## orthorhombic TbNiGa (space group Pnma, #62)
DFT-r2SCAN results
ε′(633 nm): -1.4
imaginary part of the relative permittivity at 633 nm: 20

## triclinic C$_{8}$H$_{8}$BrN$_{3}$O$_{2}$S (space group P$\bar{1}$, #2)
r2SCAN+rVV10 results
C 2p PDOS per atom integrated over occupied states: 2.5
barycentre of the filled part of the C 2p band referenced to the valence band edge E$_{v}$: -5.40 eV
H 1s PDOS per atom integrated over occupied states: 0.6
barycentre of the filled part of the H 1s band referenced to the valence band edge E$_{v}$: -7.40 eV
O 2p PDOS per atom integrated over occupied states: 4.7
barycentre of the filled part of the O 2p band referenced to the valence band edge E$_{v}$: -4.30 eV

## tetragonal Ba$_{5}$Hf$_{4}$S$_{13}$ (space group I4/mmm, #139)
r2SCAN+rVV10 results
compression modulus: 75 GPa

## orthorhombic BaLaAgS$_{3}$ (space group Cmcm, #63), holes in the valence band
r2SCAN + spin-orbit coupling results
S (900 K, doping 1e+18 cm⁻³): 761 uV/K
S (900 K, doping 1e+19 cm⁻³): 563 uV/K
S (900 K, doping 1e+20 cm⁻³): 367 uV/K
S (900 K, doping 1e+21 cm⁻³): 183 uV/K

## cubic ordered In$_{0.25}$Al$_{0.75}$As (space group P$\bar{4}$3m, #215), silicon on the aluminum site (Si$_{\mathrm{Al}}$), at the defect's most favorable μ limit
r2SCAN with HSE06 band edges results
remark: further charges may be stable
formation energy in the +1 charge state with the Fermi level at the valence band maximum: -0.57 eV
formation energy in the 0 charge state with the Fermi level at the valence band maximum: 1.51 eV
formation energy in the -1 charge state with the Fermi level at the valence band maximum: 3.47 eV

## Sc4CoZnAlGa (space group R-3m), 2 + 2 superlattice
SevenNet-0 (machine-learned potential) results
cell volume per atom: 18.0 A^3/atom

## monoclinic ordered Mg$_{0.5}$Zn$_{0.5}$SiAs$_{2}$ (space group Pc, #7)
DFT-r2SCAN results
calculated min. direct gap: 1.522 eV

## film of fcc Au (111) on rhombohedral NiBr$_{2}$ (0001)
r2SCAN+rVV10 with HSE06 band edges results
remark: this method failed a lab check: a barrier's change between two metals on one substrate
n-type SBH: 1.21 eV
p-type SBH: 2.07 eV

## CsHgF5 (space group Imma)
DFT-r2SCAN results
density of states at the Fermi level with spin-orbit coupling: 0.36 per eV per atom

## rhombohedral NaCe$_{3}$Br$_{8}$ (space group R$\bar{3}$m, #166)
r2SCAN+U results
total magnetic moment per atom: 0.42 Bohr magnetons per atom

## cubic CsPaSe$_{3}$ (space group Pm$\bar{3}$m, #221)
HSEsol results
total magnetic moment per atom: 0.00 Bohr magnetons per atom

## tetragonal Zr$_{4}$Ru (space group I4/m, #87)
DFT-r2SCAN results
calculated band gap: 0.00 eV

## triclinic AgSbI (space group P$\bar{1}$, #2)
r2SCAN+rVV10 results
electron affinity (EA) of a single layer: 4.86 eV
layer thickness between outermost atomic planes: 4.07 Å
bulk layer spacing d: 6.21 Å
d$_{min}$ (interlayer, atom to atom): 3.92 Å

## CdPbPSb (space group I212121)
DFT-r2SCAN results
cell volume per atom: 31.5 A^3/atom

## orthorhombic SrLaGa$_{2}$ (space group Amm2, #38)
WC results
cell volume per atom: 28.2 A^3/atom

## C13H9CoNO5 (space group Imma)
r2SCAN+rVV10 shifted to the HSE06 gap results
static refractive index n(0): 1.74
ε$_{∞}$: 3.02
n at 589 nm: 1.79
Δn(λ → ∞): 0.115
birefringence at a wavelength of 589 nm: 0.128
V-number: 17

## tetragonal Ag$_{2}$MgTiSe$_{4}$ (space group I$\bar{4}$, #82), holes in the valence band
r2SCAN + spin-orbit coupling results
remark: The undoped crystal's own electrons and holes change the coefficient by 10 μV/K or more up to 10¹⁸ per cm³ at 900 K, and the second set's often at heavier doping and lower temperature too. Those values hang on the gap, and on giving electrons and holes the same relaxation time. r2SCAN usually makes a gap too narrow. HSE06 gives these bands a gap of 2.02 eV
S (300 K, doping 1e+18 cm⁻³): 608 uV/K
S (300 K, doping 1e+19 cm⁻³): 411 uV/K
S (300 K, doping 1e+20 cm⁻³): 225 uV/K
S (300 K, doping 1e+21 cm⁻³): 85 uV/K

## tetragonal Ga$_{2}$Se$_{2}$Te (space group I4$_{1}$md, #109), uniaxial ε_[001] = -3%, ε$_{⊥}$ = 0
r2SCAN+D3(BJ) results
calculated band gap: 2.07 eV

## chalcopyrite MgSnP$_{2}$
DFT-r2SCAN results
formation energy: -0.41 eV per atom

## monoclinic Tl$_{2}$Ba$_{2}$AgO$_{6}$ (space group C2/m, #12)
DFT-r2SCAN results
V$_{zz}$ at the Tl nucleus: -75.0 ×10²¹ V/m²
electric field gradient asymmetry η at the thallium nucleus: 0.14
V$_{zz}$ at the Ag nucleus: 8.21 ×10²¹ V/m²
electric field gradient asymmetry η at the silver nucleus: 0.10
V$_{zz}$ at the Ba nucleus: -2.59 ×10²¹ V/m²
electric field gradient asymmetry η at the barium nucleus: 0.59

## orthorhombic Ti$_{2}$VB$_{3}$ (space group Cmcm, #63)
DFT-r2SCAN results
shear modulus of elasticity: 208 GPa
elastic modulus: 481 GPa

## KPO2NH (space group R-3), P 2p3/2 core level
DFT-HSE06 results
binding energy with respect to the top of the valence band: 129.92 eV

## rhombohedral Na$_{2}$TlPbCl$_{6}$ (space group R3, #146)
r2SCAN+rVV10 results
average partial charge on sodium by Bader partitioning: 0.88 e
average partial charge on thallium by Bader partitioning: 1.04 e
average partial charge on lead by Bader partitioning: 1.34 e
average partial charge on chlorine by Bader partitioning: -0.69 e

## tetragonal ZrNb$_{5}$Ir$_{2}$ (space group P$\bar{4}$m2, #115)
DFT-r2SCAN results
cell volume per atom: 17.4 A^3/atom